* CaMg2S3 (space group P-3m1, #164): PBEsol lowest optical phonon at the zone centre (negative if imaginary) 129.4 cm⁻¹, mean electronic relative permittivity 5.471, mean lattice thermal conductivity at 300 K 9.954 W/(m K), lattice thermal conductivity across the c axis at 300 K 9.872 W/(m K), lattice thermal conductivity along the c axis at 300 K 10.12 W/(m K), mean lattice thermal conductivity at 300 K with a single isotope of each element 10.31 W/(m K)